Calculated properties

r2SCAN predicts that RbPuSbO6 (#74) has a distance to the next valence band of its spin of 0.60 eV. r²SCAN+rVV10 predicts that the nickel monoaluminide (111)/TaVO5(010) interface has a shortest distance across of 1.75 Å and an interface dipole of -1.90 eV. r2SCAN gives TiSnO4 (#109) a vibrational free energy (50 K) of 70 meV/atom, a vibrational free energy (100 K) of 69 meV/atom, a vibrational free energy (200 K) of 62 meV/atom, a vibrational free energy (298 K) of 47 meV/atom, a vibrational free energy (600 K) of -32 meV/atom and a vibrational free energy (1000 K) of -193 meV/atom. r²SCAN + spin-orbit coupling gives n-type carriers in KNaTiO3 (#15) (remark: The electrons are so heavy that they may hop rather than move in bands, which the calculation assumes) a Seebeck coefficient at 300 K (doping 1e+18 per cm³) of -712 μV/K, a Seebeck coefficient at 300 K (doping 1e+19 per cm³) of -514 μV/K, a Seebeck coefficient at 300 K (doping 1e+20 per cm³) of -318 μV/K and a Seebeck coefficient at 300 K (doping 1e+21 per cm³) of -137 μV/K. r2SCAN predicts that Sr6Bi2Ga12O27 (#146) has a theoretical least direct gap with spin-orbit coupling of 3.39 eV. LDA gives a two-dimensional structure of ScGeTe3 (#11) (layer count 2) a cleavage energy of 0.26 J/m2. PET-OMat-S (machine-learned potential) gives fluorite CeO2 (ε_biax = -0.8% in the (001) plane) a mean lattice thermal conductivity at 300 K of 13.38 W/(m K), a lattice thermal conductivity across the c axis at 300 K of 13.03 W/(m K), a lattice thermal conductivity along the c axis at 300 K of 14.09 W/(m K) and a mean lattice thermal conductivity at 300 K with a single isotope of each element of 13.40 W/(m K). As measured, unstrained CeO2 (Fm-3m) has a thermal conductivity of 11.5 W/(m K) (ceramic, 311 K, not fully dense, bulk density 6.20 g/cm3, high vacuum apparatus), a thermal conductivity of 11.7 W/(m K) (320 K) and a thermal conductivity of 11.5 W/(m K) (ceramic, 311 K, bulk density 6.20 g/cm3, not fully dense). r²SCAN+rVV10 with HSE06 band edges predicts that Te on I's site in Tb7RhI12 (R-3) (site 18f at 0.05 0.18 0.84, in the growth that favours it most) has a formation energy with Fermi level at valence band top (charge -1) of 0.68 eV. HSE06 gives Tl3I2Br (Immm) a theoretical least direct gap of 2.58 eV, a theoretical band gap with spin-orbit coupling of 2.25 eV and a theoretical least direct gap with spin-orbit coupling of 2.25 eV. rVV10 gives Hf3Zr2S6Se4 (#156) a lowest optical phonon at the zone centre (negative if imaginary) of 13.05 cm⁻¹. r2SCAN predicts that Co2Rh3 (C2/m) has an elastic constant (C44) of 134 GPa, an elastic constant (C55) of 84.4 GPa, an elastic constant (C66) of 89.4 GPa, an elastic constant (C15) of 18.8 GPa, an elastic constant (C25) of 15.2 GPa and an elastic constant (C35) of -72.8 GPa. r2SCAN gives La2BeGa2O7 (#113) a quadrupole coupling size (Be) of 0.026 MHz, a highest NQR line (Be) of 0.013 MHz, a field gradient Vzz (Ga) of 4.37 ×10²¹ V/m², a field gradient's asymmetry (Ga) of 0.69, a quadrupole coupling size (Ga) of 18.1 MHz and a highest NQR line (Ga) of 9.72 MHz. r2SCAN gives LiSi3P3 (Pbam) a shear modulus of 23 GPa and a Young's modulus of 55 GPa. r²SCAN+U gives a random alloy of Sr2V0.625Sn0.375O4 (I4/mmm) a mixing energy of 7.3 meV/atom, an interaction parameter of 0.219 eV per shared site, a net spin moment of 0.00 μB/atom, a density of 5.38 g/cm³ and a volume above Vegard's law of 0.1 %. r2SCAN gives Mn5GeO12 (#65) a largest atomic moment of 2.42 μB, a magnetisation of 0.00 T and a lead of parallel spins over the best other order of -49 meV per magnetic atom. r²SCAN + spin-orbit coupling gives AuF (#11) (remark: The undoped crystal's own electrons and holes change the coefficient by 10 μV/K or more up to 10²⁰ per cm³ at 300 K, up to 10²⁰ at 600 K and up to 10²⁰ at 900 K, and the second set's often at heavier doping and lower temperature too. Those values hang on the overlap, and on giving electrons and holes the same relaxation time. r2SCAN can close a real gap. HSE06 gives these bands a gap of 0.23 eV) a undoped conductivity over relaxation time (300 K) of 11 ×10¹⁸ per Ω m s, a undoped conductivity over relaxation time (600 K) of 17 ×10¹⁸ per Ω m s and a undoped conductivity over relaxation time (900 K) of 23 ×10¹⁸ per Ω m s.